Calculations on HfTi2N3 (P-3m1) with r2SCAN yield a unit cell volume of 61.44 Å³, a number of formula units Z of 1 and a volume per atom of 10.24 Å³.